Ba6Ag2Al (Immm) by r2SCAN meta-GGA → volume of the unit cell (Z = 4) 1577 Å³, volume per atom 43.80 Å³
TbIr3B2 (P6/mmm) by r2SCAN meta-GGA → unit-cell volume (Z = 1) 80.22 Å³
Lu2CuCoO6 (P21/c) by r2SCAN meta-GGA → unit cell volume 204.8 Å³, number of atoms in the cell 20
SnTe3 (P4/nmm) by mBEEF → unit cell volume 249.7 Å³, number of formula units Z 2
Tl2Cu2MnS4 (C2/m) by r2SCAN meta-GGA → cell volume V 738.7 Å³, number of formula units Z 4
Ti3WC4 (C2/m) by DFT (PBEsol) → cell volume (Z = 2) 158.7 Å³, volume per atom 9.920 Å³
rock-salt silver chloride (Fm-3m) by DFT (PBEsol) → unit cell volume (Z = 4) 161.4 Å³
ilmenite-type calcium metaplumbate by DFT-LDA → unit-cell volume (hexagonal axes, Z = 6) 413.0 Å³